Computed values

We ran r2SCAN on K2Ca(SO4)2·H2O in P21/m and found that its isochoric specific heat at 298 K is 0.783 J/(g K).